According to a learned potential, harmonic, on a structure that the potential relaxed and DFT didn't, W3BTe3 [P63/m] (element: Te) has a MLIP ratio of the top to the bottom of the first phonon gap (1 if gapless) of 1.97, a ZPE (MLIP) of 34.4 meV atom⁻¹, a vibrational entropy at 298 K from a machine-learning potential of 240.1 J/(mol K), a tellurium phonon band centre from a machine-learned interatomic potential of 146 cm⁻¹ and an rms displacement of Te along one axis at 298 K from a machine-learned potential of 0.071 angstrom.
At the a learned potential, harmonic, on a structure that the potential relaxed and DFT didn't level, tetragonal TiTcRuSb [P4/nmm, no. 129] (element: Sb) shows a MLIP ratio of the top to the bottom of the first phonon gap (1 if gapless) of 1, a ZPE (MLIP) of 37.3 meV atom⁻¹, a vibrational entropy at 298 K from a machine-learning potential of 111.6 J/(mol K), an antimony phonon band centre from a machine-learned interatomic potential of 175 cm⁻¹ and an rms displacement of Sb along one axis at 298 K from a machine-learned potential of 0.054 angstrom.